First-principles data

Q: What does MACE-MPA-0 (machine-learned potential) give for Sc$_3$LuO$_6$ (P3m1, #156)?
A: The unit-cell volume (Z = 1) is 116.1 Å³ and the volume per atom is 11.61 Å³.

Q: What does DFT-r2SCAN give for Cs10Ag5F16 (I4/m)?
A: The unit-cell volume (62 atoms) is 1441 Å³ and the volume per atom is 23.24 Å³.

Task: estimate the GFN1-xTB (tight binding) result for SnBi$_2$Se$_2$Te$_2$ (R3m, #160).
Answer: unit cell volume (hexagonal axes, 21 atoms) 557.4 Å³

Q: What does DFT-PBEsol give for Sn$_2$Cr$_3$Te$_8$ (C2/m, #12)?
A: The conventional cell volume (Z = 2) is 722.5 Å³.

Q: What does DFT-PBEsol give for MgNi3 (P63/mmc)?
A: The conventional cell volume (8 atoms) is 93.93 Å³.

Q: What does DFT-PBE give for HfZrSi$_2$ (P2$_1$/m, #11)?
A: The volume of the unit cell is 139.8 Å³, the number of atoms in the cell is 8 and the volume per atom is 17.48 Å³.

Q: What does DFT-r2SCAN give for Ga$_3$Ge (Fm-3m, #225)?
A: The unit cell volume is 293.6 Å³ and the number of atoms in the cell is 16.

Q: What does DFT-r2SCAN give for MgPbCdO$_2$ICl (Cm, #8)?
A: The volume of the conventional unit cell is 306.2 Å³ and the number of atoms in the cell is 14.

Q: What does EAM (force field) give for Fe (Fm-3m)?
A: The unit cell volume is 48.97 Å³ and the number of atoms in the cell is 4.

Q: What does DFT-PBEsol give for MoAs (P6$_3$/mmc, #194)?
A: The volume of the conventional unit cell (Z = 4) is 126.4 Å³.

Q: What does DFT-r2SCAN give for Nb$_3$Co$_2$Si (Fd-3m, #227)?
A: The volume of the conventional unit cell (Z = 16) is 1383 Å³ and the volume per atom is 14.41 Å³.

Task: estimate the DFT-r2SCAN result for Tl2PdHgI6 (C2/m).
Answer: unit cell volume 813.8 Å³ and number of atoms in the cell 20

Q: What does PET-MAD-S 1.6 (machine-learned potential) give for Mg3SeTe2 (Cc)?
A: The conventional cell volume (Z = 4) is 745.8 Å³.

Q: What does MACE-MPA-0+D3(BJ) (machine-learned potential) give for ScGaWO6 (P-31c)?
A: The unit-cell volume is 200.5 Å³, the number of atoms in the cell is 18 and the volume per atom is 11.14 Å³.

Q: What does DFT (LDA) give for RbMnSe$_2$ (I-4m2, #119)?
A: The unit cell volume (Z = 2) is 207.3 Å³ and the volume per atom is 25.91 Å³.

Q: What does SevenNet-0 (machine-learned potential) give for KLaTi$_2$O$_6$ (Pmm2, #25)?
A: The cell volume is 123.7 Å³ and the number of atoms in the cell is 10.

Task: estimate the DFT-HSE06 result for Ba$_2$Pb$_2$As$_2$O (I4/mmm, #139).
Answer: unit cell volume 408.5 Å³, number of atoms in the cell 14 and volume per atom 29.18 Å³

Task: estimate the r2SCAN+rVV10 result for Be7H4Te5 (P1).
Answer: volume of the unit cell (16 atoms) 271.5 Å³

Task: estimate the rev-vdW-DF2 result for GaTe (R3m, #160).
Answer: unit cell volume (hexagonal axes, Z = 6) 366.8 Å³

Task: estimate the DFT-PBEsol result for HfNb$_2$TiC$_4$ (C2/m, #12).
Answer: unit cell volume (16 atoms) 176.8 Å³

Q: What does HSE06+D3 give for CdSn$_2$I$_6$ (C2/m, #12)?
A: The conventional cell volume is 738.8 Å³ and the number of atoms in the cell is 18.

Task: estimate the DFT-r2SCAN result for Ge$_3$Se$_4$O$_2$ (P1, #1).
Answer: cell volume V 209.4 Å³, number of atoms in the cell 9 and volume per atom 23.27 Å³

Task: estimate the r2SCAN+U result for WO$_3$ (Pm, #6).
Answer: volume of the conventional unit cell (12 atoms) 167.4 Å³ and volume per atom 13.95 Å³

Q: What does DFT-PBEsol give for Ni$_2$AuIn (Fm-3m, #225)?
A: The volume of the unit cell (Z = 4) is 226.1 Å³.

Q: What does SevenNet-0 (machine-learned potential) give for YTl2BiSe2S2 (P2/m)?
A: The cell volume V is 229.8 Å³ and the number of formula units Z is 1.

Task: estimate the DFT-PBEsol result for Na$_2$Ga$_2$SSe$_3$ (C2, #5).
Answer: unit-cell volume 401.8 Å³, number of atoms in the cell 16 and volume per atom 25.11 Å³

Q: What does DFT (LDA) give for Ge$_2$BiGaSe$_5$ (P3m1, #156)?
A: The unit-cell volume is 201.1 Å³, the number of atoms in the cell is 9 and the volume per atom is 22.34 Å³.

Q: What does rVV10 give for Hf3S4Se2 (Cm)?
A: The cell volume is 428.1 Å³ and the number of formula units Z is 2.

Task: estimate the DFT-PBE result for LaAgSb$_2$ (P4/nmm, #129).
Answer: unit-cell volume (8 atoms) 214.8 Å³

Q: What does DFT-r2SCAN give for YAgSe2 (P-421m)?
A: The conventional cell volume is 196.8 Å³, the number of formula units Z is 2 and the volume per atom is 24.59 Å³.

Q: What does SevenNet-l3i5 (machine-learned potential) give for SiPb (I-4m2, #119)?
A: The unit cell volume (4 atoms) is 102.3 Å³.

Task: estimate the DFT-PBEsol result for HfZr3C4 (P4/mmm).
Answer: volume of the conventional unit cell (8 atoms) 100.9 Å³ and volume per atom 12.61 Å³